ScZrCu2Sn2 in P3m1 | DFT-r2SCAN | plasma frequency 2.64 eV | rms Fermi velocity 3.40 ×10⁵ m/s | resistivity times mean free path 24.4 ×10⁻¹⁶ Ω m² | lowest plasma frequency 2.60 eV | highest plasma frequency 2.73 eV | resistivity times mean free path along best axis 21.9 ×10⁻¹⁶ Ω m²